Calculated properties

r2SCAN predicts that CaHf2Ni9 intermetallic [R-3m, rhombohedral] has an energy above hull of 67 meV/atom, a cohesive energy of 5.03 eV/atom, a states at Fermi level of 0.78 per eV per atom, an unenhanced Sommerfeld coefficient of 22.2 mJ/(mol K²), a density of 9.66 g/cm³ and a formation energy with spin-orbit coupling of -0.307 eV/atom. r2SCAN predicts that SrLaAl4 [F-43m] has an energy above hull of 19 meV/atom, a cohesive energy of 3.75 eV/atom, a states at Fermi level of 0.52 per eV per atom, an unenhanced Sommerfeld coefficient of 7.38 mJ/(mol K²) and a density of 4.05 g/cm³. r2SCAN predicts that barium lanthanum fluoride (Ba2LaF8) [Immm, orthorhombic] has an energy above hull of 59 meV/atom, a cohesive energy of 5.24 eV/atom, a states at Fermi level of 0.44 per eV per atom, an unenhanced Sommerfeld coefficient of 11.3 mJ/(mol K²) and a density of 5.54 g/cm³. r2SCAN predicts that calcium silver fluoride (CaAg7F12) [Immm, orthorhombic] has an energy above hull of 63 meV/atom, a cohesive energy of 3.28 eV/atom, a states at Fermi level of 0.19 per eV per atom, an unenhanced Sommerfeld coefficient of 8.8 mJ/(mol K²) and a density of 5.57 g/cm³. r2SCAN predicts that lanthanum indium sulfide (La5In3S) [P-1, triclinic] has an energy above hull of 14 meV/atom, a cohesive energy of 4.30 eV/atom, a states at Fermi level of 0.83 per eV per atom, an unenhanced Sommerfeld coefficient of 17.64 mJ/(mol K²) and a density of 6.32 g/cm³. r2SCAN gives Zr6Zn5Sn intermetallic [Immm, orthorhombic] an energy above hull of 76 meV/atom, a cohesive energy of 4.06 eV/atom, a states at Fermi level of 0.71 per eV per atom, an unenhanced Sommerfeld coefficient of 20.0 mJ/(mol K²), a density of 7.25 g/cm³ and a formation energy with spin-orbit coupling of -0.331 eV/atom. r2SCAN gives La2MnGa10 intermetallic [I4/mmm, tetragonal] an energy above hull of 12 meV/atom, a cohesive energy of 3.50 eV/atom, a states at Fermi level of 0.28 per eV per atom, an unenhanced Sommerfeld coefficient of 8.6 mJ/(mol K²) and a density of 6.75 g/cm³. r2SCAN predicts that Ti3Zn3C [Fd-3m] has an energy above hull of 0.0 meV/atom, a cohesive energy of 4.25 eV/atom, a states at Fermi level of 0.52 per eV per atom, an unenhanced Sommerfeld coefficient of 8.61 mJ/(mol K²) and a density of 6.15 g/cm³.